Simulation summary

trigonal InGaAsSb (P3m1); PBE; unit cell volume: 239.4 Å³; number of atoms in the cell: 8
trigonal SrMn3S4 (P3121); r2SCAN; unit cell volume (24 atoms): 554.6 Å³
tetragonal Cs2PdICl5 (I4mm); r2SCAN; unit cell volume: 583.9 Å³; number of atoms in the cell: 18
tetragonal LuPd2CdSb2 (P-4m2); PBEsol; unit cell volume (Z = 1): 131.5 Å³; volume per atom: 21.92 Å³
orthorhombic In2CrO5 (Pnma); r2SCAN+U; unit cell volume (Z = 4): 368.6 Å³
monoclinic CdAsS2Br (C2/m); PBEsol; unit cell volume (20 atoms): 453.6 Å³
orthorhombic Rb2CuVS4 (F222); r2SCAN+rVV10; unit cell volume (64 atoms): 1655 Å³
tetragonal Ti5Co4Pt (P4/mmm); PBEsol; unit cell volume (Z = 1): 131.6 Å³; volume per atom: 13.16 Å³
zinc-blende ScN; PBE; unit cell volume (8 atoms): 117.3 Å³
LaIr (C2/m); mBEEF; unit cell volume: 244.4 Å³; number of atoms in the cell: 8
orthorhombic Ni3As2 (Ibam); r2SCAN; unit cell volume: 263.8 Å³; number of formula units Z: 4
SnSiO4 (C2); PBEsol; unit cell volume (24 atoms): 435.5 Å³; volume per atom: 18.15 Å³